Simulation summary

[Meep, on r²SCAN with the gap of HSE06] Tb7MnBr12 (R-3): wire-grid extinction ratio at 248 nm = 7.5 dB, wire-grid transmittance at 248 nm = 68 %
[Meep, on r²SCAN with the gap of HSE06] MnV2O5 (Cmcm): wire-grid extinction ratio at 248 nm = 11.7 dB, wire-grid transmittance at 248 nm = 66 %